Simulation summary

DFT (PBE) run on Tl2PtTiS4 (#140) finished: density-of-states mass of the holes = 1.032 mₑ, holes' distance to the next band at their edge = 0.63 eV